Simulation summary

Within DFT (r2SCAN), PbLa₂SbTe₂ in P4̄m2, No. 115 is found to have a volume of the unit cell (Z = 1) of 193.2 Å³.